Simulation summary

CrRu₃ (No. 194), (0001) surface by r2SCAN meta-GGA -> r2SCAN E_ad(H₂O) -0.66 eV, r2SCAN E_ad(NH₃) -1.04 eV, adsorption energy of H₂O relative to that of NH₃ at the r²SCAN level 0.379 eV